Simulation summary

crystal; symmetry; case; theory; result
CuIn3P2Te2; P-4m2; -; derived from HSE06, and from the study of doping limits (r2SCAN, against HSE06's band edges); span between the two doping limits 0.72 eV
Fe3NiAs4; Pm; -; r²SCAN; "nearest neighbours (Fe–As) 2.34 Å; nearest neighbours (Ni–As) 2.37 Å"
Mg2Co3Ni; R-3m; -; r²SCAN; "colour CIELAB (L*) 83; colour CIELAB (a*) 2; colour CIELAB (b*) 2; colour CIELAB (C*) 3"
SiSSe; C2/m; under biaxial strain of -4.5% in the (001) plane, other dimensions fixed; HSE06+D3; lowest optical phonon at the zone centre (negative if imaginary) 56.62 cm⁻¹
MnAuBr6; C2/m; -; r2SCAN+U+rVV10; "electron mass (at 20° from a) 1.1 m_e; electron mass (at 20° from the normal to the ab plane) 2.8 m_e; electron mass (along b) 3.4 m_e"
ordered HfGa0.75Al0.25; Pmm2; -; PBEsol; elastic Debye temperature 315.1 K
Zn5Al2S8; I-4m2; electrons; HSE06 + SOC; "highest power factor over relaxation time (with a coefficient of at least 100 microvolt per K, 300 K) 2.0 ×10¹⁰ W/(m K² s); highest power factor over relaxation time (with a coefficient of at least 100 microvolt per K, 600 K) 5.8 ×10¹⁰ W/(m K² s)"
MoVSe2Te2; Pm; -; optB86b-vdW; theoretical band gap 0.0 eV
YCmV2O8; I-4m2; -; r²SCAN; "electrons per atom (filled shells, V 3d) 2.9; band centre from the valence band top (filled shells, V 3d) -3.81 eV; electrons per atom (filled shells, O 2p) 4.8; band centre from the valence band top (filled shells, O 2p) -2.78 eV"
Sr3Au2As4; C2/m; -; HSE06; theoretical band gap with spin-orbit coupling 0.00 eV
ordered AlTe0.25S0.75; Cm; -; r2SCAN+D3(BJ)-ATM; "mean electronic relative permittivity 5.551; long-wavelength refractive index (mean over directions) 2.356"
CaBiVO5; P21/c; -; r2SCAN + SOC; "valence spin splitting 0.00 meV; valence spin splitting coefficient α 0.00 eV Å; conduction spin splitting 0.00 meV; conduction spin splitting coefficient α 0.00 eV Å"